Simulation summary

In2Sb3 (R-3m) | r²SCAN+rVV10 | energy above hull 108 meV/atom | cohesive energy 2.79 eV/atom | states at Fermi level 0.38 per eV per atom | unenhanced Sommerfeld coefficient 4.50 mJ/(mol K²) | density 6.89 g/cm³ | formation energy with spin-orbit coupling -0.052 eV/atom
NiHf6Se2 (P-62m), (10-10) slab, 12.7 Å slab | PBEsol+DMFT | electronic heat capacity coefficient γ 20.439 mJ/(mol K²)
Ti11Se4 (C2/m) | DFT-r2SCAN | vibrational entropy (50 K) 20 J/(mol K) | vibrational entropy (100 K) 105 J/(mol K) | vibrational entropy (200 K) 284 J/(mol K) | vibrational entropy (298 K) 416 J/(mol K) | vibrational entropy (600 K) 664 J/(mol K) | vibrational entropy (1000 K) 854 J/(mol K)
Bi2PdTi6 (P-62m) | DFT-r2SCAN | energy above hull 82 meV/atom | cohesive energy 4.32 eV/atom | states at Fermi level 0.66 per eV per atom | unenhanced Sommerfeld coefficient 13.95 mJ/(mol K²) | density 7.88 g/cm³ | formation energy with spin-orbit coupling -0.212 eV/atom
GaFePt2 (I4/mmm) | DFT-r2SCAN | energy above hull 56 meV/atom | cohesive energy 5.18 eV/atom | states at Fermi level 0.32 per eV per atom | unenhanced Sommerfeld coefficient 3.04 mJ/(mol K²) | density 15.03 g/cm³ | formation energy with spin-orbit coupling -0.442 eV/atom
TiSi2N4 (Pnma) | PET-MAD, harmonic, at constant volume, on a structure that the potential relaxed and DFT didn't | harmonic heat capacity at 298 K by a learned potential 105.0 J/(mol K)
Ca2Ir3ZnGe4 (P-4m2) | DFT-r2SCAN | energy above hull 86 meV/atom | cohesive energy 4.82 eV/atom | states at Fermi level 0.52 per eV per atom | unenhanced Sommerfeld coefficient 12.3 mJ/(mol K²) | density 9.24 g/cm³ | formation energy with spin-orbit coupling -0.558 eV/atom
VS3 (P-1), +3% shear strain between [100] and [010] | PBEsol+DMFT | electronic heat capacity coefficient γ 15.644 mJ/(mol K²)
Al3Ga6Co2Ba (P6/mmm) | DFT-r2SCAN | energy above hull 24 meV/atom | cohesive energy 3.66 eV/atom | states at Fermi level 0.12 per eV per atom | unenhanced Sommerfeld coefficient 3.5 mJ/(mol K²) | density 6.04 g/cm³
Zr2ZnN (P63/mmc) | DFT-r2SCAN | energy above hull 113 meV/atom | cohesive energy 5.47 eV/atom | states at Fermi level 0.38 per eV per atom | unenhanced Sommerfeld coefficient 3.64 mJ/(mol K²) | density 6.67 g/cm³
lutetium pyrosilicate (Lu2Si2O7) (P43212) | DFT-r2SCAN | isochoric heat capacity (50 K) 28 J/(mol K) | isochoric heat capacity (100 K) 75 J/(mol K) | isochoric heat capacity (200 K) 145 J/(mol K) | isochoric heat capacity (298 K) 187 J/(mol K) | isochoric heat capacity (600 K) 242 J/(mol K) | isochoric heat capacity (1000 K) 262 J/(mol K)
Cu4SiP8 (I41/a) | DFT-r2SCAN | vibrational entropy (50 K) 27 J/(mol K) | vibrational entropy (100 K) 95 J/(mol K) | vibrational entropy (200 K) 226 J/(mol K) | vibrational entropy (298 K) 329 J/(mol K) | vibrational entropy (600 K) 536 J/(mol K) | vibrational entropy (1000 K) 697 J/(mol K)
Al5ZnTi6 (Cmmm) | DFT-r2SCAN | energy above hull 3 meV/atom | cohesive energy 4.37 eV/atom | states at Fermi level 0.46 per eV per atom | unenhanced Sommerfeld coefficient 13.1 mJ/(mol K²) | density 4.21 g/cm³
VTe3 (Cmcm) | r²SCAN+rVV10 | energy above hull 162 meV/atom | cohesive energy 3.36 eV/atom | states at Fermi level 0.38 per eV per atom | unenhanced Sommerfeld coefficient 3.60 mJ/(mol K²) | density 7.14 g/cm³ | formation energy with spin-orbit coupling -0.247 eV/atom
Al2Au8Y (C2/m) | DFT-r2SCAN | energy above hull 40 meV/atom | cohesive energy 3.94 eV/atom | states at Fermi level 0.27 per eV per atom | unenhanced Sommerfeld coefficient 6.9 mJ/(mol K²) | density 14.25 g/cm³ | formation energy with spin-orbit coupling -0.442 eV/atom
BaRhAl2 (Cmcm) | DFT-r2SCAN | energy above hull 61 meV/atom | cohesive energy 4.32 eV/atom | states at Fermi level 0.48 per eV per atom | unenhanced Sommerfeld coefficient 4.56 mJ/(mol K²) | density 5.11 g/cm³